[DFT (r2SCAN)] orthorhombic Sr3Ga2Sn2 (Immm, no. 71): elastic constant (C44) = 20.7 GPa, elastic constant (C55) = 27.9 GPa, elastic constant (C66) = 33.2 GPa
[DFT (r2SCAN)] tetragonal LaY2Ag (P4mm, no. 99): volume = 30.1 Å³/atom
[DFT (r2SCAN)] hexagonal InHf4N3 (P6_3/mmc, no. 194): states at the Fermi level = 0.22 per eV per atom
[r2SCAN+rVV10 with HSE06 band edges] emplectite BiCuS2(100) with a monoclinic Bi2Se3O10(100) overlayer: valence offset (film less substrate) = -2.99 eV
[DFT (r2SCAN)] tetragonal Nd5Tl3 (I4/mcm, no. 140): volume = 31.1 Å³/atom
[DFT (r2SCAN)] tetragonal Pd9CuBi2 (P4/mmm, no. 123): states at the Fermi level = 0.68 per eV per atom
[r2SCAN+rVV10] Heusler ScCu2In (Fm-3m): bulk modulus = 113 GPa
[G0W0+BSE] rhombohedral Ge2O3 (R-3, no. 148), 2D form, 1L: binding energy of the lowest direct exciton = 1.529 eV, energy of the lowest bright exciton = 4.921 eV
[r2SCAN+rVV10] amorphous silicon aluminum yttrium oxynitride (Si0.65Al0.3Y0.05O0.644N0.787) (remark: a learned potential made the glass): harmonic heat capacity (100 K) = 0.199 J/(g K), harmonic heat capacity (150 K) = 0.349 J/(g K), harmonic heat capacity (200 K) = 0.483 J/(g K), harmonic heat capacity (250 K) = 0.597 J/(g K), harmonic heat capacity (300 K) = 0.692 J/(g K), harmonic heat capacity (400 K) = 0.833 J/(g K)
[r2SCAN+rVV10] Rb2Sc2TiS6 (C2/m): electrons per atom (filled shells, Rb 4p) = 6.0, band centre from the valence band top (filled shells, Rb 4p) = -10.72 eV, electrons per atom (filled shells, Sc 3d) = 1.6, electrons per atom (filled shells, Ti 3d) = 2.5, electrons per atom (filled shells, S 3p) = 4.9, band centre from the valence band top (filled shells, S 3p) = -2.18 eV
[DFT (r2SCAN)] rhombohedral YHO (R-3m, no. 166): nearest neighbours (Y–O) = 2.24 Å, nearest neighbours (Y–H) = 2.31 Å
[r2SCAN shifted to the HSE06 gap] monoclinic Ra2NpO2(PO4)2 (C2/m, no. 12): refractive index at long wavelengths = 1.71, electronic permittivity = 2.93, refractive index at 589 nm = 1.73, birefringence at long wavelengths = 0.066, birefringence at 589 nm = 0.059, Abbe number = 43